DFT results

We ran r2SCAN+rVV10 on C26H18N8O6 (P-1) and found that its effective mass of holes at 5° to the a-axis is 14 mₑ.

We ran r2SCAN+U on K3Cu2FeF9 (P-3m1) and found that its magnetization is 0.17 T and its spin polarization at E_F is -45 %.

When KTiCd5 (P1) is calculated with r2SCAN meta-GGA, the magnetization M is 0.00 μB per atom.

When Al4P3Sb (R3m) is calculated with r2SCAN meta-GGA, the calculated lowest direct band-gap energy E_dir is 1.105 eV.